Simulation summary

PBE+D3 predicts that In<sub>3</sub>GaSe<sub>3</sub>S in Pm has a mean electron effective mass of 0.09 electron masses.
r2SCAN+U gives Ba<sub>2</sub>NiTeO<sub>6</sub> in Fm-3m a theoretical least direct gap of 2.27 eV.
HSE06 gives Na<sub>2</sub>MnGeO<sub>4</sub> in Pc a theoretical least direct gap of 3.30 eV.
r2SCAN+rVV10 gives NH3OF4 in P1 a density of 1.94 g/cm³, an energy above competing phases of 8 meV/atom and a cohesive energy of 3.31 eV/atom.
PBEsol gives ScZrMo<sub>2</sub>C<sub>4</sub> in P-3m1 a density of 7.09 g/cm³ and a states at Fermi level of 0.41 per eV per atom.
r2SCAN predicts that ScIrAl<sub>5</sub> in P4/mmm has a density of 5.19 g/cm³, an energy above competing phases of 7 meV/atom, a cohesive energy of 4.85 eV/atom and a states at Fermi level of 0.27 per eV per atom.
PBE predicts that NaCu3S2 in P-42m (compare: mixture) has a band gap in PBE of 0.66 eV.
PBE gives rhombohedral GeTe ((0001) plane strained biaxially by -2%) an energy relative to the unstrained cell of 6.341 meV/atom and a mean in-plane stress, positive in tension of -1.827 GPa.
r2SCAN+rVV10 gives Li<sub>2</sub>Si<sub>6</sub>O<sub>13</sub> in Cc a static dielectric constant of 4.
r2SCAN gives MnFeSb in P6<sub>3</sub>mc a largest atomic moment of 3.73 μB, a magnetisation of 0.00 T, a size of the spin polarisation at Fermi level of 0.0 % and a lead of parallel spins over the best other order of -113 meV per magnetic atom.
MACE-MPA-0+D3(BJ) (machine-learned potential) gives a sheet of LiBiCl2Br2 in Cmmm (1 layer) a cleavage energy of 0.2 J/m².
PBE predicts that GdPt<sub>8</sub> in I4/mmm has a net magnetic moment of 0.0 μB per atom.
LDA gives a two-dimensional crystal of TiSSe in P3m1 (thickness 1 layer) a cleavage energy of 0.4 J/m².
r2SCAN+rVV10 gives RbScO<sub>2</sub> in P6<sub>3</sub>/mmc a theoretical least direct gap of 4.42 eV.
HSE06 gives PtHfSe<sub>2</sub>S<sub>2</sub> in P-3m1 a theoretical band gap of 1.1 eV.
r2SCAN+U ΔSCF, scaled to measurement gives BaLu<sub>2</sub>F<sub>8</sub> in C2/m an estimated energy of Eu²⁺'s lowest 4f-5d absorption of 3.75 eV.